Within r2SCAN meta-GGA, Cs4I2O9 [P6_3/mmc] is found to have a formation energy relative to the convex hull of 0.0 meV atom⁻¹, a cohesive energy of 3.17 eV/atom, a theoretical density of 4.90 g/cm³ and a formation energy with SOC of -1.104 eV/atom.
Within r2SCAN meta-GGA, Ti3W(PO4)6 [R3] (T = 300 K) is found to have a size of cubic forces relative to harmonic forces in per cent for classical thermal motion of 13.
Within r2SCAN+rVV10, (NH4)2(N2H6)(SO4)2 [P-1] is found to have a me* of 0.58 mₑ.
Within r2SCAN meta-GGA, EuCu5 [P6/mmm] is found to have a logarithmic volume derivative of the magnetic moment of 0.07 and a bulk modulus of 101 GPa.
Cs2Ba(O2)2 [I-42d] was studied in r2SCAN meta-GGA, where its rate of change of the band gap with pressure equals 101 meV/GPa, its calculated bandgap volume deformation potential αV equals -3.03 eV, its calculated volume deformation potential of the minimum direct band gap equals -3.18 eV and its bulk modulus equals 29.9 GPa.
TiIrGa2 [Cmcm] was studied in r2SCAN meta-GGA, where its real permittivity ε′ at 633 nm equals -1.1 and its imaginary part of the relative permittivity at 633 nm equals 21.
Within r2SCAN+SOC, FePd15Sn4 [P4/mmm] is found to have a local orbital moment on Fe for spin quantisation along the c axis of 0.050 μ_B.
Within r2SCAN meta-GGA, the (001) surface of Hf2Ag [I4/mmm] is found to have an E_vac − EF of 4.2 eV.
TaCoSi [Cmcm] was studied in DFT (PBEsol), where its DOS within ~0.2 eV of EF equals 0.606 states/eV per atom, its Hill shear modulus equals 145.4 GPa, its VRH Young's modulus equals 365.3 GPa, its structural energy difference relative to the Pnma form equals 82.38 meV atom⁻¹, its ν (Hill average) equals 0.256 and its isotropic aggregate VP equals 6.235 km s⁻¹.
Within DFT (PBEsol), PbTaNO2 [P4mm] is found to have a volume of 13 Å³ per atom.
Sb at the Ge position in clinopyroxene MgGeO3 was studied in HSE06 hybrid DFT, where its (+1/0) thermodynamic transition level above the valence band edge equals 3.19 eV, its (+1/0) thermodynamic transition level below the conduction band edge equals 1.40 eV, its (0/-1) thermodynamic transition level above the valence band edge equals 3.58 eV and its (0/-1) thermodynamic transition level below the conduction band edge equals 1.01 eV.
In the lab, unstrained Al2O3 (phase not stated) shows a refractive index of 1.76 (at 760 nm). θ-Al2O3 [C2/m] (+1.6% uniaxial strain along [100]) was studied in HSE06+BSE, where its refractive index at 589 nm including excitonic effects equals 1.792.
CeEu2Si4 [Immm] was studied in r2SCAN meta-GGA, where its average QTAIM atomic volume of Ce equals 21.9 Å^3, its average QTAIM atomic volume of Eu equals 21.6 Å^3 and its average QTAIM atomic volume of Si equals 23.3 Å^3.
Ag4In2Ga5 [Immm] was studied in r2SCAN meta-GGA, where its worst-axis ρ0λ equals 15.8 ×10⁻¹⁶ Ω m².
In2AlAsSe3 [P1] was studied in r2SCAN+rVV10, where its E_f equals -0.7 eV/atom.
Within r2SCAN meta-GGA, Nb2MoO8 [Cmm2] (under 7.5 GPa) is found to have a volume of 13 Å³ per atom.
Within r2SCAN meta-GGA, the Tb/Ga2AsP(001) contact is found to have an interfacial energy of -3.96 J/m2.
Within r2SCAN+rVV10, Cs2SnSeS2 [C2/m] is found to have a volume of 37 Å³ per atom.
Within SevenNet-l3i5+D3(BJ) (machine-learned potential), HfP2O6F2 [P-3m1] is found to have a c44 of 22.14 GPa and a ν (Hill average) of 0.191.
BeCdSi2P4 [I-4] was studied in r2SCAN meta-GGA, where its rms atomic displacement of beryllium per Cartesian direction at 0 K equals 0.070 Å, its rms atomic displacement of cadmium per Cartesian direction at 0 K equals 0.041 Å, its rms atomic displacement of silicon per Cartesian direction at 0 K equals 0.047 Å and its rms atomic displacement of phosphorus per Cartesian direction at 0 K equals 0.047 Å.
Sr2Au3Al6 [P-62m] was studied in SG4, where its DOS within ~0.4 eV of EF equals 0.431 states/eV per atom.
Within r2SCAN meta-GGA, Sr8Co3MnGa4As4O12 [P-42m] is found to have a theoretical density of 5.81 g/cm³, an energy above the lowest-energy combination of other phases of 25 meV atom⁻¹, a cohesive energy of 4.84 eV/atom and a density of states at the Fermi level of 0.16 per eV per atom.
Co2Pt2Rh3 [R3m] (on the lattice of Co2Pt2Cu3) was studied in DFT (PBEsol), where its mean nearest-neighbour distance equals 2.530 Å and its mean distance between the rhodium site and the 12 closest atoms equals 2.607 Å.
ordered Sr0.5Ca0.5AgAs [P-3m1] was studied in TASK, where its me* equals 0.06 mₑ.
Within r2SCAN+rVV10, C7H10ClN3O3S [P-1] is found to have an occupation n_2p per N atom of 4.2, a VBM-referenced center of mass of the occupied N 2p partial DOS of -5.25 eV, an occupation n_3p per S atom of 1.5, a VBM-referenced center of mass of the occupied S 3p partial DOS of -6.92 eV, an occupation n_3p per Cl atom of 5.1 and a VBM-referenced center of mass of the occupied Cl 3p partial DOS of -2.99 eV.
Within r2SCAN meta-GGA, a-W64Fe18P11N7 (at.%) (remark: a learned potential made the glass; some cells are partly ordered) is found to have a constant-volume specific heat (harmonic approximation, 500 K) of 0.182 J g⁻¹ K⁻¹ and a constant-volume specific heat (harmonic approximation, 600 K) of 0.184 J g⁻¹ K⁻¹.
Within r2SCAN meta-GGA, Sr6CrN5 [P6_3/mcm] (remark: The state that began with all its spins parallel has moments of quite other sizes, and lies 158 meV per spin above this order in r2SCAN, which is far more than in the model. So its spins don't follow the model, and none of these values can be relied on) is found to have a mean atomic spin moment of chromium including its induced spin density of 1.01 μ_B.
Within r2SCAN+U, Cs2NaUCl6 [Fm-3m] (remark: has imaginary modes) is found to have a minimum phonon frequency (negative if imaginary) of -27 cm⁻¹ and a max. phonon frequency of 284 cm⁻¹.
Within SOGGA, Zr4Ti4Ag3Au [I4mm] is found to have a DOS within ~0.4 eV of EF of 0.886 states/eV per atom.
LiEuAsS3 [P21/c] was studied in PBEsol+U, where its wavenumber of the highest-lying longitudinal polar phonon equals 393 cm⁻¹.
Within DFT (PBEsol), Cr4Co2CAs [P-3m1] is found to have a bulk elastic modulus of 232 GPa.
Sc2Fe3Al [R-3m] was studied in r2SCAN meta-GGA, where its DOS(EF) equals 0.61 per eV per atom.